DFT results

[hybrid DFT (HSE06)] Zr3Ga5 in Pmmm: unit cell volume (8 atoms) = 144.4 Å³, volume per atom = 18.05 Å³
[DFT (r2SCAN)] LaRu2RhB2 in Cmmm: unit cell volume (Z = 2) = 162.6 Å³